When BiInTe3 in R3m is calculated with HISS+SOC, the theoretical band gap is 0.30 eV.